Calculated properties

According to r2SCAN+rVV10, Cs₄PaNp₃S₁₂ (Im3̄m) has a states at Fermi level with spin-orbit coupling of 0.30 per eV per atom.
At the r2SCAN level, Pt₃Ge₂Si₂ (C2/m) shows a states at Fermi level with spin-orbit coupling of 0.25 per eV per atom.
According to r2SCAN, Pd3InSn2 (P21/m) has a states at Fermi level with spin-orbit coupling of 0.28 per eV per atom.
At the r2SCAN level, La₂PdAu₃Al₄ (P4̄m2) shows a states at Fermi level with spin-orbit coupling of 0.50 per eV per atom.
According to r2SCAN, Na₂Pd₃Pb₂ (R3̄m) has a states at Fermi level with spin-orbit coupling of 0.36 per eV per atom.
At the r2SCAN+rVV10 level, Rb₂Pb₂PaS₆ (C2/m) shows a states at Fermi level with spin-orbit coupling of 0.48 per eV per atom.
According to r2SCAN, CaPt2In7 (I4/mmm) has a states at Fermi level with spin-orbit coupling of 0.46 per eV per atom.
According to r2SCAN, HfFe4P12 (Im-3) has a states at Fermi level with spin-orbit coupling of 0.05 per eV per atom and a cohesive energy with spin-orbit coupling of 4.26 eV/atom.
According to r2SCAN, SrMg₂Pt₂ (I4/mmm) has a states at Fermi level with spin-orbit coupling of 0.38 per eV per atom.
At the r2SCAN level, Mg₂Zr₃NiIr₂Al (Amm2) shows a states at Fermi level with spin-orbit coupling of 0.66 per eV per atom and a cohesive energy with spin-orbit coupling of 5.21 eV/atom.
According to r2SCAN, NbPd₇Sb₂ (I4/mmm) has a states at Fermi level with spin-orbit coupling of 0.65 per eV per atom.
According to r2SCAN, TaZn₁₆ (Cmcm) has a states at Fermi level with spin-orbit coupling of 0.20 per eV per atom and a cohesive energy with spin-orbit coupling of 1.86 eV/atom.
At the r2SCAN level, BaIr₄In₂Sn₄ (I4̄2m) shows a states at Fermi level with spin-orbit coupling of 0.03 per eV per atom.
According to r2SCAN+U, Sr3Ti2TaO9 (P-3m1) has a states at Fermi level with spin-orbit coupling of 0.16 per eV per atom.
According to r2SCAN, Au₂SiBi (R3̄m) has a states at Fermi level with spin-orbit coupling of 0.41 per eV per atom.
At the r2SCAN level, Ti₃WZn₂ (P4/mmm) shows a states at Fermi level with spin-orbit coupling of 0.72 per eV per atom and a cohesive energy with spin-orbit coupling of 4.25 eV/atom.
At the r2SCAN level, CdMnSnS₄ (Imma) shows a states at Fermi level with spin-orbit coupling of 0.06 per eV per atom.
According to r2SCAN+U, Sr₃Fe₂OsO₉ (P3̄m1) has a states at Fermi level with spin-orbit coupling of 0.26 per eV per atom.
At the r2SCAN level, Rh₇Pt₂ (P3̄1m) shows a states at Fermi level with spin-orbit coupling of 1.50 per eV per atom and a cohesive energy with spin-orbit coupling of 5.25 eV/atom.
At the r2SCAN level, Y₂CTe (P6₃/mmc) shows a states at Fermi level with spin-orbit coupling of 0.10 per eV per atom.
At the r2SCAN level, Hf4Co (I4/m) shows a states at Fermi level with spin-orbit coupling of 0.98 per eV per atom and a cohesive energy with spin-orbit coupling of 5.84 eV/atom.
At the r2SCAN level, CoNiPt₂ (Pmmm) shows a states at Fermi level with spin-orbit coupling of 0.96 per eV per atom and a cohesive energy with spin-orbit coupling of 5.00 eV/atom.
According to r2SCAN, LaScPt₂ (R3̄m) has a states at Fermi level with spin-orbit coupling of 0.53 per eV per atom and a cohesive energy with spin-orbit coupling of 5.72 eV/atom.
At the r2SCAN level, CaPt6Ga12 (R-3m) shows a states at Fermi level with spin-orbit coupling of 0.17 per eV per atom.